Calculated properties

Hf2NiZn3 (Pmm2) by r2SCAN => enthalpy of formation -0.30 eV atom⁻¹
K2CaPbO4 (P2/m) by HISS+SOC => lowest Γ-point phonon frequency excluding acoustic modes (imaginary reported as negative) 83.20 cm^-1
Ag3ScIn2Te6 (C2) by SevenNet-0 (machine-learned potential) => lowest Γ-point phonon frequency excluding acoustic modes (imaginary reported as negative) 30.04 cm^-1
Y6RhAg5 (Cmmm) by r2SCAN => minimum yttrium–rhodium bond distance d_min 3.01 Å, minimum yttrium–silver bond distance d_min 3.05 Å
MgAu8Ga2 (P-1) by r2SCAN => 11 component of the elastic stiffness tensor in Voigt notation 167 GPa, 12 component of the elastic stiffness tensor in Voigt notation 115 GPa, 13 component of the elastic stiffness tensor in Voigt notation 102 GPa, 22 component of the elastic stiffness tensor in Voigt notation 128 GPa, 23 component of the elastic stiffness tensor in Voigt notation 110 GPa, 33 component of the elastic stiffness tensor in Voigt notation 162 GPa
ZnInPS (R3m), (11-20) surface, 4.0 Å film by LDA => surface EA 3.70 eV
CeMnPuO6 (P42nm) by r2SCAN+U => enthalpy of formation -2.90 eV atom⁻¹
AgAlO2 (I-42d) by r2SCAN => minimum aluminum–oxygen bond distance d_min 1.76 Å, minimum silver–oxygen bond distance d_min 2.40 Å
Pr2Ti2O5S2 (I4/mmm) by r2SCAN => number of electrons in occupied 5d states per Pr atom 1.6, praseodymium 5d band centre (filled states only, valence band top at zero) -3.29 eV, number of electrons in occupied 3d states per Ti atom 2.0, titanium 3d band centre (filled states only, valence band top at zero) -4.51 eV, number of electrons in occupied 2p states per O atom 4.9, oxygen 2p band centre (filled states only, valence band top at zero) -3.68 eV
tetragonal Pb2ZrTiO6(110) [perovskite (100)] on cubic ZnCr2O4(100) by r2SCAN+rVV10 with HSE06 band edges => valence band offset (Pb2ZrTiO6 relative to ZnCr2O4) 0.35 eV
HfNb5Pd2 (Immm), +1% isotropic strain within the (100) plane by PBEsol => lowest Γ-point phonon frequency excluding acoustic modes (imaginary reported as negative) 55.52 cm^-1
CdY2Ag (P4/mmm), with the lattice vectors of MgY2Ag by PBEsol => lowest Γ-point phonon frequency excluding acoustic modes (imaginary reported as negative) 75.00 cm^-1